DFT results

Calculations on trigonal MgO2H2(0001) on top of chalcopyrite AgGaTe2(103) with r2SCAN+rVV10 yield a work of separation of 0.18 J/m², a minimum interfacial distance of 2.63 Å and an interface dipole potential step ΔV of -0.29 eV. With r2SCAN+rVV10, we obtain for cubic InP(110) on top of orthorhombic LaYO3(100) a work of separation of 1.36 J/m², a minimum interfacial distance of 2.12 Å and an interface dipole potential step ΔV of 1.18 eV. Calculations on monoclinic MgWO4(11-1) on top of chalcopyrite AgInTe2(001) with r2SCAN+rVV10 yield a work of separation of 0.27 J/m², a minimum interfacial distance of 2.37 Å and an interface dipole potential step ΔV of 0.40 eV. With r2SCAN+rVV10, we obtain for δ-NbN(100) on top of orthorhombic BiF3(010) (remark: this method failed a lab check: work of separation) a work of separation of 1.44 J/m². Calculations on cubic LaMg2(111) on top of tetragonal CuMnAs(110) with r2SCAN+rVV10 yield a work of separation of 2.10 J/m², a minimum interfacial distance of 2.58 Å and a Φ(LaMg2) − Φ(CuMnAs) of -1.02 eV. With r2SCAN+rVV10, we obtain for the interface between Ru(0001) and B-terminated ScB2(0001) (aluminium diboride structure) a work of separation of 5.90 J/m², an interfacial work of adhesion (bounded above by 2γ of the metal) of 5.90 J/m², an equilibrium contact angle of 35 ° and a separation between the metal and substrate slabs of 1.74 Å. With r2SCAN+rVV10, we obtain for antifluorite Rh2P(110) on top of cubic Rb3AuO(110) (remark: this method failed a lab check: work of separation) a work of separation of 0.627 J/m². Calculations on cubic NaF(100) on top of cubic BaO(100) with r2SCAN+rVV10 yield a work of separation of 0.341 J/m², a minimum interfacial distance of 2.41 Å and an interface dipole potential step ΔV of -0.0832 eV. Calculations on hexagonal WC(10-11) on top of rhombohedral Sb2Te2Se(0001) with r2SCAN+rVV10 (remark: this method failed a lab check: work of separation) yield a work of separation of 1.35 J/m². With r2SCAN+rVV10, we obtain for L12 VIr3(110) on top of monoclinic Cu2GeS3(010) (remark: this method failed a lab check: work of separation) a work of separation of 3.22 J/m². Calculations on hexagonal Cr2AlC(0001) on top of skutterudite IrAs3(110) with r2SCAN+rVV10 (remark: this method failed a lab check: work of separation) yield a work of separation of 3.49 J/m². Calculations on orthorhombic La3TaO7(100) on top of cubic SrTiO3(100), lattice match 2 with r2SCAN+rVV10 yield a work of separation of 1.88 J/m², a minimum interfacial distance of 1.91 Å and an interface dipole potential step ΔV of -2.96 eV. Calculations on tetragonal Y2BiO2(101) on top of fcc Cu(111), lattice match 4 with r2SCAN+rVV10 yield a work of separation of 1.38 J/m², a minimum interfacial distance of 2.24 Å and a Φ(Y2BiO2) − Φ(Cu) of -1.36 eV. Calculations on I4/mmm In(101) on Pm-3m PrB6(111) with r2SCAN+rVV10 yield a work of separation of 1.01 J/m², a minimum interfacial distance of 2.60 Å and a Φ(In) − Φ(PrB6) of -0.160 eV. Calculations on monoclinic Ag2ZnSiO4(010) on top of orthorhombic BaI2(101) with r2SCAN+rVV10 yield a work of separation of 0.831 J/m², a minimum interfacial distance of 2.49 Å and an interface dipole potential step ΔV of -1.17 eV. Calculations on trigonal PtSe2(0001) on top of trigonal MgBr2(0001), lattice match 2 with r2SCAN+rVV10 (remark: this method failed a lab check: work of separation) yield a work of separation of 0.203 J/m². With r2SCAN+rVV10, we obtain for tetragonal TiGa3(001) on top of bcc W(110) a work of separation of 4.94 J/m², a minimum interfacial distance of 2.59 Å and a Φ(TiGa3) − Φ(W) of -0.642 eV. Calculations on cubic SrTiO3(110) on top of cubic SnTe(110) with r2SCAN+rVV10 yield a work of separation of 0.45 J/m², a minimum interfacial distance of 2.21 Å and an interface dipole potential step ΔV of -0.47 eV. Calculations on the interface between W(110) and RhSi(001) (FeSi structure) with r2SCAN+rVV10 yield a work of separation of 4.35 J/m², an interfacial work of adhesion (bounded above by 2γ of the metal) of 4.35 J/m², an equilibrium contact angle of 84 ° and a separation between the metal and substrate slabs of 2.01 Å. With r2SCAN+rVV10, we obtain for cubic Li2Te(110) on top of tetragonal SnO2(100) a work of separation of 1.28 J/m², a minimum interfacial distance of 1.83 Å and an interface dipole potential step ΔV of -1.59 eV. With r2SCAN+rVV10, we obtain for orthorhombic Cr3C2(001) on top of orthorhombic Si2N2O(110) (remark: this method failed a lab check: work of separation) a work of separation of 2.72 J/m². With r2SCAN+rVV10, we obtain for the interface between Cd(0001) and YSi(111) (CrB structure) a work of separation of 1.29 J/m², an interfacial work of adhesion (bounded above by 2γ of the metal) of 0.92 J/m², an equilibrium contact angle of 0 ° and a separation between the metal and substrate slabs of 2.42 Å. Calculations on P63mc InN(10-10) on Pbam Pb3O4(110) with r2SCAN+rVV10 yield a work of separation of 1.35 J/m², a minimum interfacial distance of 2.15 Å and an interface dipole potential step ΔV of 0.51 eV. With r2SCAN+rVV10, we obtain for cubic CaTe(100) on top of cubic InSb(110) a work of separation of 0.431 J/m², a minimum interfacial distance of 3.14 Å and an interface dipole potential step ΔV of -0.756 eV. With r2SCAN+rVV10, we obtain for the interface between Al3Sc(111) and Ti-terminated Ti2GaC(0001) (211 MAX structure) a work of separation of 3.67 J/m², an interfacial work of adhesion (bounded above by 2γ of the metal) of 3.00 J/m², an equilibrium contact angle of 0 ° and a separation between the metal and substrate slabs of 2.46 Å. With r2SCAN+rVV10, we obtain for orthorhombic BaPd(010) on top of pyroxene-type BiGaO3(100) (remark: this method failed a lab check: work of separation) a work of separation of 1.24 J/m². With r2SCAN+rVV10, we obtain for the interface between Rh(001) and MgF2(110) (rutile structure) (remark: this method failed a lab check: a work of adhesion's change between two substrates) a work of separation of 0.71 J/m², an interfacial work of adhesion (bounded above by 2γ of the metal) of 0.71 J/m² and an equilibrium contact angle of 140 °. Calculations on fcc Pd(111) on top of B2 YAg(110) with r2SCAN+rVV10 yield a work of separation of 4.02 J/m², a minimum interfacial distance of 2.48 Å and a Φ(Pd) − Φ(YAg) of 1.89 eV. With r2SCAN+rVV10, we obtain for rhombohedral RbTbSe2(10-11) on top of monoclinic TiS3(001) a work of separation of 0.26 J/m², a minimum interfacial distance of 3.40 Å and an interface dipole potential step ΔV of -0.91 eV. Calculations on the interface between Pb(001) and HfO2(210) (polar orthorhombic hafnia structure) with r2SCAN+rVV10 (remark: this method failed a lab check: a work of adhesion's change between two substrates) yield a work of separation of 0.66 J/m², an interfacial work of adhesion (bounded above by 2γ of the metal) of 0.66 J/m² and an equilibrium contact angle of 66 °. Calculations on hexagonal LaGa2(10-11) on top of orthorhombic PbZrO3(100) with r2SCAN+rVV10 (remark: this method failed a lab check: work of separation) yield a work of separation of 1.29 J/m². Calculations on P-1 HfZrO4(110) [baddeleyite (110)] on R3c LiTaO3(11-20) with r2SCAN+rVV10 yield a work of separation of 2.30 J/m², a minimum interfacial distance of 1.94 Å and an interface dipole potential step ΔV of -1.08 eV.